compound & symmetry & method & E above hull [meV atom⁻¹] & cohesive energy [eV per atom] & DOS at the Fermi level [per eV per atom] & γ$_{bare}$ [mJ/(mol K²)] & density ρ [g/cm^3] \\
\hline
Rh$_{3}$PdGa$_{4}$ & Pmmm & r2SCAN & 51 & 4.63 & 0.55 & 10.40 & 10.44 \\